Calculated properties

When cadmium carbodiimide (CdCN2) in R-3m is calculated with PBEsol, the lowest zone-centre optic mode frequency (negative when imaginary) is 192.9 cm^-1, the linear thermal expansion coefficient perpendicular to the c axis at 300 K is 13.01 10⁻⁶/K, the molar heat capacity at constant pressure and 300 K is 70.84 J/(mol K) and the standard entropy at 298.15 K is 85.04 J/(mol K).

When HfNiGe in F-43m is calculated with PET-OMAD-S (machine-learned potential), the lowest zone-centre optic mode frequency (negative when imaginary) is 193.3 cm^-1, the direction-averaged CLTE at 300 K is 7.775 10⁻⁶/K, the average Grüneisen parameter at 300 K is 1.428, the molar heat capacity at constant pressure and 300 K is 70.77 J/(mol K) and the standard entropy at 298.15 K is 94.68 J/(mol K).

When wurtzite beryllium sulphide (BeS) is calculated with PBEsol, the lowest zone-centre optic mode frequency (negative when imaginary) is 156.8 cm^-1, the direction-averaged CLTE at 300 K is 5.785 10⁻⁶/K, the linear thermal expansion coefficient perpendicular to the c axis at 300 K is 6.005 10⁻⁶/K, the c-axis coefficient of thermal expansion (CTE) at 300 K is 5.345 10⁻⁶/K, the average Grüneisen parameter at 300 K is 0.795 and the molar heat capacity at constant pressure and 300 K is 36.24 J/(mol K). Measurements on BeS (F-43m) find a heat capacity of 34 J/(mol K) (298 K).

We ran PBE on antifluorite Rb2O in Fm-3m and found that its lowest zone-centre optic mode frequency (negative when imaginary) is 99.97 cm^-1, its direction-averaged CLTE at 300 K is 45.40 10⁻⁶/K, its average Grüneisen parameter at 300 K is 2.098, its molar heat capacity at constant pressure and 300 K is 78.84 J/(mol K) and its standard entropy at 298.15 K is 135.21 J/(mol K). In experiments on it, the heat capacity is 74 J/(mol K) (298.15 K).